Simulation summary

Al2Ac in P6/mmm; PBEsol; magnetic moment 0.00 μB/formula unit
Pt2Ni3 in P-1; r2SCAN; magnetic moment 3.24 μB/formula unit
NiCuF4 in I41md; r2SCAN; magnetic moment 0.00 μB/formula unit
Rh5Ru4 in I4/mmm; r2SCAN; magnetic moment 0.00 μB/formula unit
Na4MgBi2 in R3m; r2SCAN+rVV10; magnetic moment 0.00 μB/formula unit
Sr4Fe3SnO12 in Im-3; PBE; magnetic moment 12.0 μB/formula unit
V2RbO5 in Pmmn; HSE03 (remark: doubtful: a reported test of magnetic order or of stability may not show what is said of it; another spin order may be lower); magnetic moment 1.00 μB/formula unit
Ta10Cu9F60 in I4/m; r2SCAN+U (remark: the magnetic order is undecided); magnetic moment 1.00 μB/formula unit